Simulation summary

## GaAu₂NiO₆ (C2/c, monoclinic), temperature: 300 K
r2SCAN+U results
κL,a: 14 W/(m K)
lattice thermal conductivity κl in the b direction: 15 W/(m K)
κph ∥ c: 7.3 W/(m K)

## Si₃N (P6₃22, hexagonal)
LDA results
D(E) averaged from about 0.2 eV below to about 0.2 eV above EF: 0.426 states/eV per atom